Computed values

Ra3GaO5 (space group I4/mcm) by r2SCAN meta-GGA => convex hull distance ΔE_hull 47 meV per atom, atomisation energy per atom 4.78 eV per atom, total DOS at the Fermi energy 0.61 per eV per atom, band-structure Sommerfeld coefficient γ_band 12.87 mJ/(mol K²), crystal density 8.22 g/cc, SOC-corrected formation energy -2.401 eV per atom
Ti4CrSi3 (space group I4/mcm, #140) by r2SCAN meta-GGA => convex hull distance ΔE_hull 0.0 meV per atom, atomisation energy per atom 5.25 eV per atom, total DOS at the Fermi energy 0.52 per eV per atom, band-structure Sommerfeld coefficient γ_band 9.84 mJ/(mol K²), crystal density 4.68 g/cc
Ag5Zn2Al2 (space group P-1) by r2SCAN meta-GGA => convex hull distance ΔE_hull 44 meV per atom, atomisation energy per atom 2.73 eV per atom, total DOS at the Fermi energy 0.24 per eV per atom, band-structure Sommerfeld coefficient γ_band 5.13 mJ/(mol K²), crystal density 8.16 g/cc
Sm2Pt3Ge5 (space group Ibam) by r2SCAN meta-GGA (remark: 4f levels left out) => convex hull distance ΔE_hull 20 meV per atom, total DOS at the Fermi energy 0.25 per eV per atom, band-structure Sommerfeld coefficient γ_band 5.9 mJ/(mol K²), crystal density 10.98 g/cc, SOC-corrected formation energy -0.848 eV per atom
Ba8Sr2In (space group P-1) by r2SCAN meta-GGA => convex hull distance ΔE_hull 41 meV per atom, atomisation energy per atom 2.13 eV per atom, total DOS at the Fermi energy 0.71 per eV per atom, band-structure Sommerfeld coefficient γ_band 18.5 mJ/(mol K²), crystal density 3.59 g/cc
Sr2Pd3AuGe4 (space group P-4m2, #115) by r2SCAN meta-GGA => convex hull distance ΔE_hull 24 meV per atom, atomisation energy per atom 4.14 eV per atom, total DOS at the Fermi energy 0.43 per eV per atom, band-structure Sommerfeld coefficient γ_band 10.1 mJ/(mol K²), crystal density 8.09 g/cc, SOC-corrected formation energy -0.657 eV per atom
La6RhSb2 (space group P-62m, #189) by r2SCAN+rVV10 => convex hull distance ΔE_hull 42 meV per atom, atomisation energy per atom 4.98 eV per atom, total DOS at the Fermi energy 0.91 per eV per atom, band-structure Sommerfeld coefficient γ_band 19.35 mJ/(mol K²), crystal density 7.04 g/cc, SOC-corrected formation energy -0.889 eV per atom
NaPdH3 (space group Pm-3m, #221) by r2SCAN meta-GGA => convex hull distance ΔE_hull 0.0 meV per atom, atomisation energy per atom 2.74 eV per atom, total DOS at the Fermi energy 0.12 per eV per atom, band-structure Sommerfeld coefficient γ_band 1.35 mJ/(mol K²), crystal density 4.80 g/cc
Y2AuAl6Ge4 (space group R-3m, #166) by r2SCAN meta-GGA => convex hull distance ΔE_hull 0.0 meV per atom, atomisation energy per atom 4.25 eV per atom, total DOS at the Fermi energy 0.22 per eV per atom, band-structure Sommerfeld coefficient γ_band 6.8 mJ/(mol K²), crystal density 5.25 g/cc, SOC-corrected formation energy -0.513 eV per atom
Y2TeSe (space group P6_3/mmc, #194) by r2SCAN+rVV10 => convex hull distance ΔE_hull 0.0 meV per atom, atomisation energy per atom 5.32 eV per atom, total DOS at the Fermi energy 0.27 per eV per atom, band-structure Sommerfeld coefficient γ_band 2.52 mJ/(mol K²), crystal density 6.10 g/cc, SOC-corrected formation energy -1.844 eV per atom
Mg2RhGe (space group P6_3/mmc, #194) by r2SCAN meta-GGA => convex hull distance ΔE_hull 0.0 meV per atom, atomisation energy per atom 3.71 eV per atom, total DOS at the Fermi energy 0.23 per eV per atom, band-structure Sommerfeld coefficient γ_band 2.20 mJ/(mol K²), crystal density 5.38 g/cc
SmGa2 (space group P6/mmm, #191) by r2SCAN meta-GGA => convex hull distance ΔE_hull 0.0 meV per atom, total DOS at the Fermi energy 0.38 per eV per atom, band-structure Sommerfeld coefficient γ_band 2.67 mJ/(mol K²), crystal density 7.39 g/cc
TiTa6Rh (space group Amm2, #38) by r2SCAN meta-GGA => convex hull distance ΔE_hull 36 meV per atom, atomisation energy per atom 7.42 eV per atom, total DOS at the Fermi energy 0.88 per eV per atom, band-structure Sommerfeld coefficient γ_band 16.56 mJ/(mol K²), crystal density 14.92 g/cc, SOC-corrected formation energy -0.189 eV per atom
Au2GeTe (space group R-3m, #166) by r2SCAN meta-GGA => convex hull distance ΔE_hull 136 meV per atom, atomisation energy per atom 3.17 eV per atom, total DOS at the Fermi energy 0.45 per eV per atom, band-structure Sommerfeld coefficient γ_band 4.28 mJ/(mol K²), crystal density 11.48 g/cc, SOC-corrected formation energy 0.079 eV per atom
CaV3O6 (space group P4_2/nmc, #137) by r2SCAN+U => convex hull distance ΔE_hull 44 meV per atom, total DOS at the Fermi energy 0.14 per eV per atom, band-structure Sommerfeld coefficient γ_band 3.4 mJ/(mol K²), crystal density 4.61 g/cc
Ca3Cu6Ga5 (space group Immm) by r2SCAN meta-GGA => convex hull distance ΔE_hull 16 meV per atom, atomisation energy per atom 3.46 eV per atom, total DOS at the Fermi energy 0.37 per eV per atom, band-structure Sommerfeld coefficient γ_band 12.2 mJ/(mol K²), crystal density 5.97 g/cc
Ag3Te (space group Pm-3m) by r2SCAN meta-GGA => convex hull distance ΔE_hull 102 meV per atom, atomisation energy per atom 2.70 eV per atom, total DOS at the Fermi energy 0.20 per eV per atom, band-structure Sommerfeld coefficient γ_band 1.92 mJ/(mol K²), crystal density 9.31 g/cc, SOC-corrected formation energy 0.030 eV per atom
Y8SiTe4S3 (space group R-3m, #166) by r2SCAN+rVV10 => convex hull distance ΔE_hull 20 meV per atom, atomisation energy per atom 5.49 eV per atom, total DOS at the Fermi energy 0.40 per eV per atom, band-structure Sommerfeld coefficient γ_band 15.0 mJ/(mol K²), crystal density 5.51 g/cc, SOC-corrected formation energy -1.806 eV per atom
RuO2F2 (space group P41212) by r2SCAN meta-GGA => convex hull distance ΔE_hull 99 meV per atom, atomisation energy per atom 4.03 eV per atom, total DOS at the Fermi energy 0.35 per eV per atom, band-structure Sommerfeld coefficient γ_band 4.15 mJ/(mol K²), crystal density 4.78 g/cc
NbFe6Ge6 (space group P6/mmm, #191) by r2SCAN meta-GGA => convex hull distance ΔE_hull 11 meV per atom, atomisation energy per atom 4.55 eV per atom, total DOS at the Fermi energy 0.49 per eV per atom, band-structure Sommerfeld coefficient γ_band 15.1 mJ/(mol K²), crystal density 8.11 g/cc
BaAgIn6 (space group P4/mmm, #123) by r2SCAN meta-GGA => convex hull distance ΔE_hull 0.0 meV per atom, atomisation energy per atom 2.76 eV per atom, total DOS at the Fermi energy 0.26 per eV per atom, band-structure Sommerfeld coefficient γ_band 4.96 mJ/(mol K²), crystal density 6.98 g/cc
CaMn3N3 (space group P2_1/m, #11) by r2SCAN meta-GGA => convex hull distance ΔE_hull 0.0 meV per atom, atomisation energy per atom 4.51 eV per atom, total DOS at the Fermi energy 0.25 per eV per atom, band-structure Sommerfeld coefficient γ_band 4.20 mJ/(mol K²), crystal density 5.06 g/cc
La2CrN3 (space group C2/c, #15) by r2SCAN meta-GGA => convex hull distance ΔE_hull 3 meV per atom, atomisation energy per atom 5.59 eV per atom, total DOS at the Fermi energy 0.27 per eV per atom, band-structure Sommerfeld coefficient γ_band 3.84 mJ/(mol K²), crystal density 6.75 g/cc
HoCu4Au (space group F-43m, #216) by r2SCAN meta-GGA (remark: 4f levels left out) => convex hull distance ΔE_hull 0.0 meV per atom, total DOS at the Fermi energy 0.53 per eV per atom, band-structure Sommerfeld coefficient γ_band 7.50 mJ/(mol K²), crystal density 11.75 g/cc, SOC-corrected formation energy -0.376 eV per atom
Y2Au5Al3 (space group Cmc21) by r2SCAN meta-GGA => convex hull distance ΔE_hull 59 meV per atom, atomisation energy per atom 4.32 eV per atom, total DOS at the Fermi energy 0.41 per eV per atom, band-structure Sommerfeld coefficient γ_band 9.6 mJ/(mol K²), crystal density 10.76 g/cc, SOC-corrected formation energy -0.735 eV per atom
Cu7Mn11O24 (space group P1, #1) by r2SCAN+U => convex hull distance ΔE_hull 26 meV per atom, total DOS at the Fermi energy 0.18 per eV per atom, band-structure Sommerfeld coefficient γ_band 18.1 mJ/(mol K²), crystal density 5.44 g/cc
V5Si (space group Cmmm, #65) by r2SCAN meta-GGA => convex hull distance ΔE_hull 103 meV per atom, atomisation energy per atom 4.92 eV per atom, total DOS at the Fermi energy 0.91 per eV per atom, band-structure Sommerfeld coefficient γ_band 12.84 mJ/(mol K²), crystal density 6.00 g/cc
InSn2Bi (space group P4/mmm, #123) by r2SCAN+rVV10 => convex hull distance ΔE_hull 161 meV per atom, atomisation energy per atom 2.89 eV per atom, total DOS at the Fermi energy 0.53 per eV per atom, band-structure Sommerfeld coefficient γ_band 5.04 mJ/(mol K²), crystal density 8.41 g/cc, SOC-corrected formation energy 0.144 eV per atom
Ir2CrGa (space group P4/mmm, #123) by r2SCAN meta-GGA => convex hull distance ΔE_hull 0.0 meV per atom, atomisation energy per atom 5.51 eV per atom, total DOS at the Fermi energy 0.32 per eV per atom, band-structure Sommerfeld coefficient γ_band 3.04 mJ/(mol K²), crystal density 15.32 g/cc, SOC-corrected formation energy -0.350 eV per atom
NdOsSi3 (space group I4mm, #107) by r2SCAN meta-GGA (remark: 4f levels left out) => convex hull distance ΔE_hull 17 meV per atom, total DOS at the Fermi energy 0.34 per eV per atom, band-structure Sommerfeld coefficient γ_band 4.05 mJ/(mol K²), crystal density 7.78 g/cc, SOC-corrected formation energy -0.644 eV per atom
MgAuZn4 (space group Cmcm) by r2SCAN meta-GGA => convex hull distance ΔE_hull 68 meV per atom, atomisation energy per atom 1.98 eV per atom, total DOS at the Fermi energy 0.30 per eV per atom, band-structure Sommerfeld coefficient γ_band 4.20 mJ/(mol K²), crystal density 8.26 g/cc, SOC-corrected formation energy -0.152 eV per atom
Ca3YS4 (space group Cmmm, #65) by r2SCAN meta-GGA => convex hull distance ΔE_hull 15 meV per atom, atomisation energy per atom 5.17 eV per atom, total DOS at the Fermi energy 0.22 per eV per atom, band-structure Sommerfeld coefficient γ_band 4.16 mJ/(mol K²), crystal density 3.13 g/cc